Calculations on an Oᵢ center in cubic Y₂O₃ with DD-RSH-CAM (remark: further charges may be stable) yield an ε(0/+1) − Ev of 1.83 eV, a donor ionization energy (0/+1) of 5.23 eV, an ε(-2/0) − Ev of 3.09 eV and an Ec − ε(-2/0) of 3.96 eV.

Calculations on a V(O) center in akimotoite (MgSiO₃) [R-3, #148] with HSE06 hybrid DFT yield an ε(-2/-1) − Ev of 7.81 eV and an Ec − ε(-2/-1) of 0.32 eV.

Calculations on a Mg(La) center in Ti₂La₂SiO₉ [C2/m, #12] (site 4i at 0.11 0 0.69) with DD-RSH-CAM (remark: further charges may be stable) yield an acceptor ionization energy (-1/0) of 1.65 eV and an Ec − ε(-1/0) of 3.89 eV.

With r2SCAN with HSE06 band edges, we obtain for an Al(Zr) center in Zr₇Ba₂O₁₆ [R-3, #148] (site 18f at 0.0 0.37 0.88) (remark: further charges may be stable) an acceptor ionization energy (-1/0) of 1.10 eV and an Ec − ε(-1/0) of 4.32 eV.

With PBE0, we obtain for Ge(Zr)–Ca(Zr) in monoclinic ZrO₂ [P2₁/c, #14] an ε(-4/-2) − Ev of 4.53 eV.

With HSE06 hybrid DFT, we obtain for a Mgᵢ center in MgBaTe₂ [Pnma, #62] (remark: further charges may be stable) an ε(+1/+2) − Ev of 1.84 eV and an Ec − ε(+1/+2) of 0.11 eV.

Calculations on a V(Bi) center in Bi₄GeTe₇ [P-3m1, #164] (site 2d at 1/3 2/3 0.15) with HSE06 hybrid DFT yield an ε(-3/+1) − Ev of 0.28 eV and an Ec − ε(-3/+1) of 0.67 eV.

Calculations on W on In's site in amorphous InGaZnO4 (mean over sites) with r2SCAN meta-GGA (remark: the same calculation in HSE06 failed its lab check; a learned potential made the glass) yield an ε(+2/+3) − Ev of 1.74 eV.

With HSE06 hybrid DFT, we obtain for a Niᵢ center in non-crystalline Si₀.₃₃₃₃O₀.₆₆₆₇ (mean over sites) (remark: this method failed its lab check; a learned potential made the glass; HSE06 spreads holes too much in silica) an ε(+1/+2) − Ev of 1.81 eV, an Ec − ε(+1/+2) of 5.68 eV, an ε(0/+1) − Ev of 5.04 eV and a donor ionization energy (0/+1) of 2.46 eV.

Calculations on a Hᵢ center in Ca₈AsP₃I₄ [R-3m, #166] with r2SCAN+rVV10 with HSE06 band edges yield an ε(-1/+1) − Ev of 1.41 eV and an Ec − ε(-1/+1) of 0.85 eV.

Calculations on a Se(P) center in Sr₃P₄ [Fdd2, #43] (site 16b at 0.09 0.17 0.99) with r2SCAN+rVV10 with HSE06 band edges yield an ε(0/+1) − Ev of 0.58 eV, a donor ionization energy (0/+1) of 0.91 eV, an acceptor ionization energy (-1/0) of 1.00 eV and an Ec − ε(-1/0) of 0.50 eV.

Calculations on a V(Hf) center in m-HfO₂ with HSE06 hybrid DFT (remark: further charges may be stable) yield an ε(0/+1) − Ev of 0.62 eV, a donor ionization energy (0/+1) of 5.10 eV, an ε(-4/0) − Ev of 1.97 eV and an Ec − ε(-4/0) of 3.74 eV.

With r2SCAN with HSE06 band edges, we obtain for a K(Ba) center in BaZrB₂O₆ [R-3, #148] (remark: further charges may be stable) an acceptor ionization energy (-1/0) of 1.18 eV and an Ec − ε(-1/0) of 4.88 eV.

Calculations on a N(S) center in sulvanite-type TaCu₃S₄ with HSE06 hybrid DFT yield an acceptor ionization energy (-1/0) of 0.75 eV and an Ec − ε(-1/0) of 2.17 eV.

Calculations on a Li(Cd) center in BeCd₃Te₄ [P-43m, #215] with r2SCAN+rVV10 with HSE06 band edges yield an acceptor ionization energy (-1/0) of 0.13 eV and an Ec − ε(-1/0) of 1.97 eV.

Calculations on interstitial Pr in PrOBr [P4/nmm] with r2SCAN+rVV10 with HSE06 band edges (remark: 4f levels left out) yield an acceptor ionization energy (-1/0) of 4.76 eV, an Ec − ε(-1/0) of 0.77 eV, an ε(-2/-1) − Ev of 5.34 eV and an Ec − ε(-2/-1) of 0.19 eV.

Calculations on a Ru(Al) center in non-crystalline Al₀.₂₅Hf₀.₁₂₅O₀.₆₂₅ (mean over sites) with HSE06 hybrid DFT (remark: this method failed its lab check; a learned potential made the glass) yield an ε(+2/+3) − Ev of 0.37 eV, an Ec − ε(+2/+3) of 5.36 eV, an ε(+1/+2) − Ev of 1.34 eV, an Ec − ε(+1/+2) of 4.39 eV, an ε(0/+1) − Ev of 2.49 eV and a donor ionization energy (0/+1) of 3.24 eV.

Calculations on Si(In)–O(P) in zinc blende InP [F-43m, #216] with HSE06 hybrid DFT yield an ε(0/+2) − Ev of 0.79 eV and an Ec − ε(0/+2) of 0.56 eV.

With HSE06 hybrid DFT, we obtain for a Li(Mg) center in BaMg₃C₄O₁₂ [R32, #155] (remark: further charges may be stable) an acceptor ionization energy (-1/0) of 0.84 eV and an Ec − ε(-1/0) of 5.97 eV.

Calculations on interstitial H in BaThBr6 [Pmma] with r2SCAN+rVV10 with HSE06 band edges yield an ε(-1/+1) − Ev of 2.27 eV and an Ec − ε(-1/+1) of 1.73 eV.

With HSE06 hybrid DFT, we obtain for V(Al)–Mg(Al) in wurtzite AlN [P6₃mc, #186] (remark: Mg_Al–v_Al(+2) can rearrange into a lower defect; the host may rearrange around Mg_Al–v_Al(+2); Mg_Al–v_Al can rearrange into a lower defect) an ε(0/+2) − Ev of 0.36 eV and an Ec − ε(0/+2) of 5.24 eV.

With HSE06 hybrid DFT, we obtain for a Fe(Mg) center in Zn₂HgMgS₄ [I-42m, #121] an ε(0/+1) − Ev of 0.79 eV and a donor ionization energy (0/+1) of 1.89 eV.

Calculations on a V(Ge) center in AlCuGeS₄ [I-4, #82] with HSE06 hybrid DFT (remark: further charges may be stable) yield an ε(+1/+2) − Ev of 0.02 eV, an Ec − ε(+1/+2) of 2.95 eV, an ε(0/+1) − Ev of 0.14 eV, a donor ionization energy (0/+1) of 2.83 eV, an ε(-2/0) − Ev of 2.24 eV and an Ec − ε(-2/0) of 0.73 eV.

Calculations on interstitial H in MgCrO4 [Cmcm] with DD-RSH-CAM yield an ε(0/+1) − Ev of 2.05 eV and a donor ionization energy (0/+1) of 3.58 eV.

Calculations on an O(N) center in C₁₀H₁₀N₂S₆Zn [C2/c, #15] with r2SCAN+rVV10 with HSE06 band edges yield an ε(0/+1) − Ev of 1.15 eV, a donor ionization energy (0/+1) of 2.15 eV, an acceptor ionization energy (-1/0) of 2.42 eV and an Ec − ε(-1/0) of 0.88 eV.

With DD-RSH-CAM, we obtain for a V(N) center in BN [P6₃/mmc, #194] (remark: The perfect crystal gains by a distortion that a defect or a carrier set off in another calculation, so it is probably unstable at 0 K, and these numbers are for the undistorted form; From another starting structure this defect rearranged the whole cell, so a lower form exists, its energies are upper limits, and its levels may be wrong) an ε(0/+1) − Ev of 3.86 eV, a donor ionization energy (0/+1) of 2.20 eV, an acceptor ionization energy (-1/0) of 4.97 eV and an Ec − ε(-1/0) of 1.10 eV.

With r2SCAN with HSE06 band edges, we obtain for a Sn(Bi) center in BiLuO₃ [Pnma, #62] an ε(-1/+1) − Ev of 2.08 eV and an Ec − ε(-1/+1) of 1.88 eV.

With HSE06 hybrid DFT, we obtain for interstitial H in Li4WO5 [P-1] (remark: further charges may be stable) an ε(0/+1) − Ev of 4.18 eV and a donor ionization energy (0/+1) of 0.88 eV.

With r2SCAN+rVV10 with HSE06 band edges, we obtain for a V(P) center in Ge₂P₂S₆ [Pc, #7] (site 2a at 0.83 0.14 0.23) (remark: further charges may be stable) an ε(+1/+3) − Ev of 0.28 eV, an Ec − ε(+1/+3) of 2.61 eV, an ε(-1/+1) − Ev of 1.04 eV, an Ec − ε(-1/+1) of 1.85 eV, an ε(-3/-1) − Ev of 1.70 eV and an Ec − ε(-3/-1) of 1.19 eV.

With HSE06 hybrid DFT, we obtain for Fe on Be's site in α-BeI2 [Ibam] an ε(0/+1) − Ev of 0.31 eV, a donor ionization energy (0/+1) of 4.47 eV, an acceptor ionization energy (-1/0) of 3.48 eV and an Ec − ε(-1/0) of 1.30 eV.

With DD-RSH-CAM, we obtain for a Mg(La) center in TiLa₂O₅ [Pnma, #62] (site 4c at 0.1 0.25 0.22) an ε(+1/+2) − Ev of 1.91 eV, an Ec − ε(+1/+2) of 4.87 eV, an ε(0/+1) − Ev of 1.91 eV, a donor ionization energy (0/+1) of 4.87 eV, an acceptor ionization energy (-1/0) of 2.09 eV and an Ec − ε(-1/0) of 4.68 eV.

With DD-RSH-CAM, we obtain for a Si(Al) center in Al₃Sr₃Ge₂SbO₁₄ [P321, #150] an ε(-1/+1) − Ev of 6.25 eV and an Ec − ε(-1/+1) of 1.35 eV.